{"compound": "(0001)-oriented Co2Al5 surface", "space_group": "P63/mmc", "system": "Al termination above 3 Al and, on the other side, 3 Al termination above Co4Al3", "method": "r2SCAN meta-GGA", "mean surface energy [J/m²]": 1.61, "mean tensile surface stress averaged over directions [N/m]": 1.5}
{"compound": "SmAu2In", "space_group": "Fm-3m", "system": "(100) surface, ending in SmIn over 2 Au and, on the other side, ending in 2 Au over SmIn", "method": "r2SCAN meta-GGA", "mean surface energy [J/m²]": 1.16, "mean tensile surface stress averaged over directions [N/m]": 1.2}
{"compound": "(001)-oriented La2Au3Ga4Al surface", "space_group": "P-4m2", "system": "Au termination above 2 Ga and, on the other side, La termination above Ga", "method": "r2SCAN meta-GGA", "mean surface energy [J/m²]": 1.37, "mean tensile surface stress averaged over directions [N/m]": 0.7}
{"compound": "La9AlSn2", "space_group": "P4/mmm", "system": "(101) surface, ending in half a plane of La over LaAl and, on the other side, ending in half a plane of La over LaSn, 2 La and LaSn", "method": "r2SCAN meta-GGA", "mean surface energy [J/m²]": 0.90, "mean tensile surface stress averaged over directions [N/m]": 1.1}